DFT results

Calculations on tetragonal BaAuIn<sub>2</sub>Al in I4mm, no. 107 with r2SCAN yield an avg. Bader charge (Ba) of 1.26 e, an avg. Bader charge (Au) of -1.49 e, an avg. Bader charge (In) of -0.16 e and an avg. Bader charge (Al) of 0.54 e. With r²SCAN with HSE06 band edges, we obtain for V<sub>S</sub> in arsenopyrite-type FeSbS a (0/+) level relative to the valence band maximum of 0.63 eV, a (0/+) level's depth below the conduction band minimum of 0.68 eV, a (-/0) level relative to the valence band maximum of 0.75 eV, a (-/0) level's depth below the conduction band minimum of 0.56 eV, a (2-/-) level relative to the valence band maximum of 1.14 eV and a (2-/-) level's depth below the conduction band minimum of 0.17 eV. Calculations on hexagonal CuZn<sub>5</sub> in P-62m, no. 189 with r2SCAN yield an average Bader volume per Cu atom of 13.4 Å³ and an average Bader volume per Zn atom of 13.4 Å³. With r²SCAN+rVV10, we obtain for orthorhombic Rb<sub>2</sub>Pt<sub>3</sub>S<sub>4</sub> in Fmmm, no. 69 an effective mass of electrons of 0.92 m_e. Calculations on LaCoP in I41md (-0.8% biaxial strain in the (001) plane) with r2SCAN yield a perpendicular strain ε<sub>⊥</sub> along the (001) normal of 0.737 %. With r²SCAN with HSE06 band edges, we obtain for AlAs(001) with a Ta overlayer (remark: this method failed a lab check: a barrier's change between two contacts on one III–V crystal; this method failed a lab check: a barrier's change between two nitrides or other such compounds on Si or Ge) an n-type SBH of 0.79 eV and a p-type SBH of 1.20 eV. With r2SCAN, we obtain for rhombohedral LiSr<sub>3</sub>SbO<sub>6</sub> in R-3c, no. 167 an electron DOS effective mass of 0.43 m_e, a N<sub>C</sub> (300 K) of 7e+18 per cm³, a splitting between the lowest and second-lowest conduction bands of 1.42 eV, a hole effective mass m<sub>p</sub>* of 2.7 m_e, a hole density-of-states effective mass of 5.5 m_e and an effective DOS N<sub>v</sub> (T = 300 K) of 3.3e+20 per cm³. Calculations on Sc3Ir in Cmcm with r2SCAN yield a Sc 3d contribution to N(E<sub>F</sub>) in states per eV per Sc atom of 0.94 and an Ir 5d contribution to N(E<sub>F</sub>) in states per eV per Ir atom of 0.20. Experimentally, Y3CuGeS7 (P63) has a band gap of 2.12 eV (hexagonal, approximate value). With r2SCAN, we obtain for hexagonal Y<sub>3</sub>CuGeS<sub>7</sub> in P6<sub>3</sub>, no. 173 a r2SCAN-calculated gap in the absence of spin-orbit effects of 2.13 eV. Calculations on trigonal Rb<sub>2</sub>KAs<sub>2</sub>Cl<sub>9</sub> in P321, no. 150 with r²SCAN+rVV10 yield a shear modulus of elasticity of 9.6 GPa, a modulus of elasticity in tension of 24.6 GPa, a Poisson's ratio ν of 0.28, a mass per unit volume of 2.94 g cm⁻³, a K of 18.1 GPa and a universal anisotropy index (5G_V/G<sub>R</sub> + K<sub>V</sub>/K<sub>R</sub> − 6) of 0.30. Calculations on the ZnGa<sub>2</sub>Te<sub>4</sub>(100) (I-4)/GaSb(100) (F-43m) interface with r²SCAN+rVV10 yield a shortest interfacial contact distance of 2.59 Å. Calculations on monoclinic CaVF<sub>4</sub> in C2/c, no. 15 with r²SCAN+U yield a formation energy relative to the convex hull of 70 meV per atom and a mass per unit volume of 3.63 g cm⁻³. With r²SCAN+U+rVV10, we obtain for monoclinic NiF<sub>3</sub> in P2/m, no. 10 a closest F–F contact distance of 1.40 Å and a first-neighbor distance r(Ni–F) of 2.00 Å. With r2SCAN, we obtain for orthorhombic ordered In<sub>0.25</sub>Ga<sub>0.5</sub>Al<sub>0.25</sub> in Pmmm, no. 47 an avg. Bader charge (In) of 0.10 e, an avg. Bader charge (Ga) of -0.38 e and an avg. Bader charge (Al) of 0.66 e. With Boltzmann equation in PET-MAD, on a structure that the potential relaxed and DFT didn't, we obtain for tetragonal Pt<sub>2</sub>TiO<sub>6</sub> in P4<sub>2</sub>/mnm, no. 136 (temperature: 300, grain: 50) a direction-averaged lattice thermal conductivity at 300 K from the phonon BTE with a machine-learning interatomic potential of 29.47 W m⁻¹ K⁻¹, a lattice contribution to the thermal conductivity at 300 K, maximum over all directions (Boltzmann transport, machine-learnt potential) of 34.06 W m⁻¹ K⁻¹, a phonon thermal conductivity κ<sub>ph</sub> in the direction where it is lowest, from the Boltzmann equation with an ML potential at 300 K of 27.18 W m⁻¹ K⁻¹, a ratio of largest to smallest principal lattice thermal conductivity at 300 K from the phonon Boltzmann equation with a machine-learnt potential of 1.25, a directionally averaged lattice thermal conductivity κ<sub>L</sub> of the isotopically pure crystal at 300 K from the phonon BTE with an ML potential of 29.74 W m⁻¹ K⁻¹ and a mean relative phonon linewidth at 300 K (BTE, machine-learning potential) of 0.77 %. With r²SCAN+rVV10, we obtain for Rb2NaRhCl6 in P-3m1 (at 300 K) a frequency below which phonons contribute 50% of κ<sub>L</sub> of 32 1/cm and a frequency below which phonons contribute 90% of κ<sub>L</sub> of 107 1/cm. Calculations on orthorhombic ZrTiMn in Imma, no. 74 with r2SCAN (remark: metallic, and in good metals electrons carry most of the heat) yield a bulk-to-shear modulus ratio of 1.84, a v<sub>l</sub> of 5.02 km/s, a transverse sound velocity of 2.82 km/s, a mean sound speed of 3.13 km/s, a θ<sub>Debye</sub> of 354 K and a κ<sub>L</sub>,min of 0.86 W m⁻¹ K⁻¹. Calculations on hexagonal LuIr<sub>3</sub>B<sub>2</sub> in P6/mmm, no. 191 with r²SCAN + SOC (remark: The undoped crystal's own electrons and holes change the coefficient by 10 μV/K or more up to 10²¹ per cm³ at 300 K, up to 10²¹ at 600 K and up to 10²¹ at 900 K, and the second set's often at heavier doping and lower temperature too. Those values, of which some even have their sign reversed, hang on the overlap, and on giving electrons and holes the same relaxation time. r2SCAN can close a real gap) yield an undoped electrical conductivity over relaxation time at 300 K of 330 ×10¹⁸ per Ω m s, an undoped electrical conductivity over relaxation time at 600 K of 340 ×10¹⁸ per Ω m s and an undoped electrical conductivity over relaxation time at 900 K of 340 ×10¹⁸ per Ω m s. Calculations on triclinic RbAg<sub>2</sub>VCl<sub>8</sub> in P-1, no. 2 with r²SCAN+rVV10 yield a hole effective mass along a direction 13° from [011] of 0.99 m_e, a hole effective mass along a direction 5° from [01−1] of 5.1 m_e and an effective mass of holes at 5° to the a-axis of 11 m_e. With r2SCAN, we obtain for interstitial P diffusion in zircon-type HfSiO<sub>4</sub> (1- charge state) a migration energy barrier along the [0 0 1] direction of 0.94 eV and an upper limit of the migration energy for three-dimensional diffusion of 1.48 eV. Calculations on rhombohedral YLiSTe in R-3m, no. 166 with HSE12 yield a minimum optical phonon frequency ω<sub>min</sub> at the Γ point (imaginary modes negative) of 60.39 1/cm. Calculations on the a-Ta<sub>2</sub>O<sub>5</sub>–Ge<sub>7</sub>Sn interface with r2SCAN (remark: a learned potential made the glass; this method failed its lab check) yield a density of the insulating layer of 6.855 g cm⁻³ and an optical dielectric constant of the insulator of 3.909. With r²SCAN+U, we obtain for CoMn4O8 in R-3m a compression modulus of 110 GPa. With r2SCAN, we obtain for hexagonal Zr<sub>6</sub>ZnAs<sub>2</sub> in P-62m, no. 189 an average Bader volume per Zr atom of 18.1 Å³, an average Bader volume per Zn atom of 20.8 Å³ and an average Bader volume per As atom of 25.8 Å³.